formula  space group  system  functional  result
hexagonal Pd2Si(0001) grown on hexagonal MoSe2(0001)  -  -  r2SCAN+rVV10  shortest film–substrate distance 2.54 Å; potential step due to the interface dipole 0.19 eV
Cs3FeO3  P21/c  -  r2SCAN+U  volume 23.9 Å³ per atom
GaTi5Se8 (gallium titanium selenide)  P1, No. 1  -  DFT-HSE06  computed smallest direct band-gap energy Eg,dir 0.48 eV
intermetallic Zr4TaWAu2  Pmma, No. 51  2 + 2 superlattice  DFT-PBEsol  computed energy gap 0.00 eV
intermetallic Ca3Pd2Bi3  Cmcm, No. 63  -  r2SCAN+rVV10  Im ε_inter at ħω = 0.5 eV 25; Im ε_inter at ħω = 0.75 eV 18; Im ε_inter at ħω = 1 eV 16; Im ε_inter at ħω = 1.25 eV 14; Im ε_inter at ħω = 1.5 eV 16; Im ε_inter at ħω = 2 eV 14
Ba3MgAu4  Cmcm  -  DFT-r2SCAN  formation energy from the elements -0.75 eV/atom
V6NiSi (vanadium nickel silicide)  Pm-3, No. 200  -  DFT-r2SCAN  B0 207 GPa
LiAsSe2  Cc, No. 9  As_Se, site 4a at 0.26 0.29 0.28  r2SCAN with HSE06 band edges  ε(3+/+) − Ev 0.02 eV; Ec − ε(3+/+) 1.27 eV; ε(+/-) − Ev 0.19 eV; Ec − ε(+/-) 1.09 eV